DFT results

| Compound | Space group | Functional | Total magnetic moment per atom [μ_B/atom] |
|---|---|---|---|
| MnSn2TaO8 | Cmmm | AM05 | 0.33 |